crystal  space group  case  method  remark  result
InBi (100) surface  P4/nmm  12.2 Å film  LDA  doubtful: it includes the strain energy of another functional's geometry  surface energy 0.58 J/m2
YCu2In5  Immm  -  r2SCAN  -  interband part of Im ε(ω) at a photon energy of 0.5 eV 62; interband part of Im ε(ω) at a photon energy of 0.75 eV 69; interband part of Im ε(ω) at a photon energy of 1 eV 63; interband part of Im ε(ω) at a photon energy of 1.25 eV 54; interband part of Im ε(ω) at a photon energy of 1.5 eV 40; interband part of Im ε(ω) at a photon energy of 2 eV 35
sinoite (Si2ON2)  -  substitutional La on the Si site  DD-RSH-CAM  -  (0/-) level relative to the valence band maximum 3.17 eV; (0/-) level's depth below the conduction band minimum 4.96 eV
Fm-3m Rh(111) on R-3m KLaO2(0001), fit 2  -  -  r2SCAN+rVV10  this method failed a lab check: work of separation  work of separation per unit area 0.485 J/m2
CaLaFeTiO6  Pc  at 300 K  r2SCAN+U  -  Λ_median of heat-carrying phonons 32 nm; median velocity of the phonons responsible for heat conduction 3.5 km/s; median lifetime of heat-carrying phonons 9.8 ps
K5ScO4  Pmmn  at 300 K  r2SCAN  -  lattice thermal conductivity along the a axis 2.3 W/m·K; lattice thermal conductivity along the b axis 2.0 W/m·K; lattice thermal conductivity κl in the c direction 1.6 W/m·K
La2PtSi2  C2/m  -  r2SCAN  -  n(Si 3p) per atom summed over filled states 2.9; barycentre of the filled part of the Si 3p band referenced to the Fermi energy -2.63 eV
inverse spinel CoFe2O4  Imma  -  HSEsol  in the model cell's axes, which needn't be the real crystal's  single-crystal elastic constant C11 335 GPa; single-crystal elastic constant C12 135 GPa; single-crystal elastic constant C13 164 GPa; single-crystal elastic constant C33 288 GPa; single-crystal elastic constant C44 83.2 GPa; single-crystal elastic constant C66 59.6 GPa